Calculations on L12 Ag3Mg with PET-OMat-S (machine-learned potential) yield a volume of the unit cell (Z = 1) of 71.80 Å³.
With hybrid DFT (HSE06), we obtain for trigonal Au2SrZn2Zr [P-3m1] a volume of the unit cell of 131.4 Å³ and a number of atoms in the cell of 6.
Calculations on rock-salt MgSe [Fm-3m] with DFT-PBEsol yield a volume of the unit cell of 161.3 Å³ and a number of formula units Z of 4.
Calculations on triclinic AsIn8N4P2Sb [P1] with DFT (r2SCAN) yield a volume of the unit cell of 345.8 Å³ and a number of formula units Z of 1.
With r2SCAN+rVV10, we obtain for SiTe2 [Ibam] a volume of the unit cell of 416.9 Å³, a number of atoms in the cell of 12 and a volume per atom of 34.74 Å³.
With DFT-PBEsol, we obtain for rhombohedral AlMg2O6Sb [R3] a volume of the unit cell (hexagonal axes) of 302.6 Å³ and a number of formula units Z of 3.
With DFT-PBEsol, we obtain for tetragonal Ni4PdPt3 [I4/mmm] a volume of the unit cell (16 atoms) of 204.5 Å³ and a volume per atom of 12.78 Å³.
With MACE-MPA-0+D3(BJ) (machine-learned potential), we obtain for tetragonal AlFeLa2O6 [I4/m] (remark: not the ground state) a volume of the unit cell (20 atoms) of 231.1 Å³.
With PET-OMat-S (machine-learned potential), we obtain for MoCo3Al2 [P4/mmm] a volume of the unit cell (6 atoms) of 72.12 Å³.
With DFT-PBEsol, we obtain for trigonal Fe3NiPt2 [P3m1] a volume of the unit cell (6 atoms) of 76.69 Å³.
With optB86b-vdW, we obtain for CoPd3Si8 [Cmmm] a volume of the unit cell (Z = 2) of 365.3 Å³.
With DFT-PBEsol, we obtain for trigonal AlBN2 [P3m1] a volume of the unit cell of 32.87 Å³ and a number of atoms in the cell of 4.
With DFT (r2SCAN), we obtain for rhombohedral Al3InP3Sb [R3m] a volume of the unit cell (hexagonal axes) of 572.9 Å³ and a number of formula units Z of 3.
With DFT-PBE, we obtain for η-AuSn4 [Ccce] a volume of the unit cell of 523.4 Å³, a number of atoms in the cell of 20 and a volume per atom of 26.17 Å³.
Calculations on rhombohedral AlInO3 [R32] with MACE-MPA-0 (machine-learned potential) yield a volume of the unit cell (hexagonal axes, 30 atoms) of 325.4 Å³.
With DFT (LDA), we obtain for orthorhombic ordered RbI0.25Cl1.75 [Amm2] a volume of the unit cell (24 atoms) of 810.8 Å³.